Simulation summary

Ag₂Ga₃Cl₁₃ (Cm) by r2SCAN+rVV10 -> largest site-resolved magnetic moment 0.38 μB, magnetization 0.00 T, FM stabilisation energy against the most favourable competing order -1.5 meV per magnetic atom
CsW2F7 (P4/mmm) by r2SCAN+U+rVV10 -> largest site-resolved magnetic moment 1.43 μB, magnetization 0.00 T, FM stabilisation energy against the most favourable competing order -87 meV per magnetic atom